InGaB2As3Sb [Cm]
functional: PET-OMAD-S (machine-learned potential)
longitudinal speed of sound in a polycrystal: 4.835 km/s
transverse speed of sound in a polycrystal: 2.687 km/s
elastic Debye temperature: 328.6 K